Calculations on vanadium rhodium arsenide (VRhAs) (P4/nmm, No. 129) with r2SCAN yield an E<sub>f</sub> of -0.50 eV per atom.
With r2SCAN+rVV10, we obtain for CN<sub>2</sub>Pb (Pnma, No. 62) an ε(0) of 35.9.
Calculations on Cu3Au-type Cu<sub>3</sub>Pt with PBEsol (remark: without LO-TO splitting) yield a highest-frequency Γ mode without LO–TO splitting of 242 cm^-1.
In the lab, BFe (Pnma) shows a formation enthalpy of -71.13 kJ/mol (298 K). Calculations on beta-BFe (Pnma, No. 62) with r2SCAN yield an E<sub>f</sub> of -0.25 eV per atom.